Within r2SCAN+rVV10, C₁₄H₁₆AuS₆ [P1̄, triclinic] is found to have a density of states at the Fermi energy including spin-orbit interaction of 0.06 per eV per atom.